Calculated properties

## NaCuCo₂F₈ [Cmmm, orthorhombic]
hybrid DFT (HSE06) results
theoretical minimum vertical gap between the valence and conduction bands: 0.52 eV

## Ta₂S₈I [I422, tetragonal]
r2SCAN+rVV10 results
electron occupation of the 5d subshell per tantalum atom: 3.8
electron occupation of the 3p subshell per sulfur atom: 4.2
electron occupation of the 5p subshell per iodine atom: 5.4
I 5p-band center vs. EF (occupied states): -1.16 eV

## LuPtH [P63/mmc]
r2SCAN+rVV10 results
K0: 112 GPa

## LiAgSb2Se4 [P21/m]
DFT (r2SCAN) results
average volume per atom: 26.4 Å³/atom

## HfSn₃S₇Se [R3m, rhombohedral], under biaxial strain of -1.6% in the (0001) plane
DFT (r2SCAN) results
conduction-band effective mass: 0.40 mₑ

## aluminium thiophosphate [P222, orthorhombic]
r2SCAN and r2SCAN+rVV10 results
remark: signs depend on the cell's orientation
ionic contribution to the electro-optic coefficient r52: 0.18 pm/V
ionic contribution to the electro-optic coefficient r41: -0.05 pm/V
ionic contribution to the electro-optic coefficient r63: -0.07 pm/V

## Zr₃Sb [Pm-3m, cubic]
DFT-LDA results
average volume per atom: 21.0 Å³/atom

## LaGaO₃/La₀.₅Y₀.₅Al₀.₇₅Lu₀.₂₅O₃ interface grown on La₀.₅Y₀.₅Al₀.₇₅Lu₀.₂₅O₃(001)
a dielectric-dependent hybrid+SOC results
valence-band edge of LaGaO₃ above that of La₀.₅Y₀.₅Al₀.₇₅Lu₀.₂₅O₃: -0.329 eV
theoretical band gap of LaGaO₃: 6.04 eV
theoretical band gap of La₀.₅Y₀.₅Al₀.₇₅Lu₀.₂₅O₃: 6.80 eV